DFT results

crystal, symmetry, theory, result
InGa2P3, Imm2, DFT (PBE), unit cell volume 271.1 Å³; number of formula units Z 2
ordered V2Ir3Al0.5In0.5, I4/mmm, HISS, volume of the unit cell (24 atoms) 333.0 Å³
CuPtO3, R-3, DFT (r2SCAN), "conventional cell volume (hexagonal axes, Z = 6) 322.0 Å³"
PdCoAuIn, Pmmm, PET-OMat-S (machine-learned potential), volume of the unit cell (4 atoms) 64.59 Å³
Cd2 Se2 Te1 Zn1, Imm2, SevenNet-0 (machine-learned potential), unit cell volume (Z = 2) 357.0 Å³; volume per atom 29.75 Å³
Au1 Ce1 Zn1, Pnma, DFT (r2SCAN), unit cell volume 263.3 Å³; number of formula units Z 4
brownmillerite Sr2In2O5, Ima2, DFT (PBE), unit cell volume (Z = 4) 590.4 Å³; volume per atom 16.40 Å³
As1 Ga1 In1 P1, R3m, GFN1-xTB (tight binding), unit cell volume (hexagonal axes) 293.1 Å³; number of formula units Z 3
Ar2 F6 P1 Tl1, Fm-3m, DFT (r2SCAN), unit cell volume 742.4 Å³; number of formula units Z 4; volume per atom 18.56 Å³
Fe1 Ni2 Pt2, C2/m, HISS, unit cell volume 134.3 Å³; number of formula units Z 2
Ni2 Sb1 Zr1, P63/mmc, HSE12, unit cell volume (8 atoms) 124.4 Å³
Mg3 N4 W1, I-43m, hybrid DFT (HSE06), unit-cell volume 644.5 Å³; number of formula units Z 8; volume per atom 10.07 Å³
hcp Hf, P63/mmc, DFT (PBE), unit-cell volume 45.08 Å³; number of atoms in the cell 2; volume per atom 22.54 Å³
GeSiN2O, Cm, DFT (PBEsol), conventional cell volume 256.5 Å³; number of formula units Z 4
Ba1 Cd1 Sb2, I4/mmm, DFT (r2SCAN), volume of the conventional unit cell (Z = 4) 520.0 Å³
Bi4 Rh6 Sr1, P-6m2, DFT (r2SCAN), conventional cell volume (Z = 1) 219.8 Å³